First-principles data

| Formula | Symmetry | Case | Method | Result |
|---|---|---|---|---|
| CdGeP2 chalcopyrite | - | Ge-site Sb, defect formation energy minimized over growth conditions | r2SCAN with HSE06 band edges | defect formation energy at mid-gap 1.15 eV |
| zirconium tantalum carbide Zr3TaC4 | Cmmm, #65 | - | r2SCAN | volume 12.5 Å³ per atom |
| V-W-Cr compound V2W3Cr2 | R-3m, #166 | - | r2SCAN | computed band gap 0.00 eV |
| potassium manganese bromide K3Mn2Br8 | R-3m, #166 | - | HSE06 | computed E_g (one spin channel) 5.36 eV |
| Li3Ga(BO3)2 | P-1 | - | r2SCAN | elastic tensor component C44 45.3 GPa; elastic tensor component C55 57.5 GPa; elastic tensor component C66 47.4 GPa; elastic tensor component C14 -7.7 GPa; elastic tensor component C15 6.2 GPa; elastic tensor component C16 5.9 GPa |
| ordered Rb2S0.5Se0.5 | R-3m, #166 | - | HSE06 | computed band gap 2.76 eV |
| La9Cr2Ti4N18 | C2/m | double counting: fixed, bands: r2scan, kelvin: 600 | r2SCAN+DMFT at 600 K with a fixed double counting, paramagnetic | paramagnetic DMFT band gap 0.0 eV; DMFT mass enhancement 1.24; largest dynamically screened local magnetic moment along a single axis in the paramagnetic phase (DMFT) 0.37 Bohr magnetons; max. local √⟨m_z²⟩ (DMFT) 1.77 Bohr magnetons |
| Y-Ni-Sn compound YNi4Sn6 | I-42m, #121 | - | r2SCAN | V_zz at the Y nucleus 3.81 ×10²¹ V/m²; Y quadrupolar asymmetry parameter η_Q 0.00; V_zz at the Ni nucleus -2.35 ×10²¹ V/m²; Ni quadrupolar asymmetry parameter η_Q 0.04; modulus of the nickel nuclear quadrupole coupling e²Qq/h 9.19 MHz; frequency of the uppermost Ni NQR line 4.60 MHz |
| akimotoite (MgSiO3) | - | (10-11)-oriented surface | r2SCAN | surface energy σ 1.28 J m⁻² |
| MgCdSn2O4 | Pmm2 | - | rev-vdW-DF2 | volume 17.2 Å³ per atom |
| iron palladium telluride Fe2Pd9Te | P4/mmm, #123 | - | r2SCAN | density of states at the Fermi level 0.70 per eV per atom |
| CuAu-ordered GaAlAs2 | P-4m2 | - | HSE06 | valence band complexity factor N_v*K* from HSE06 1.5; minimum effective mass of holes over all directions at the HSE06 level 0.46 m0; largest principal hole effective mass (HSE06) 0.48 m0; minimum vertical separation between the two highest valence bands near the VBM (HSE06) 0.02 eV; assured p-type complexity factor at the HSE06 level 1.5; assured hole density-of-states effective mass (HSE06) 0.60 m0 |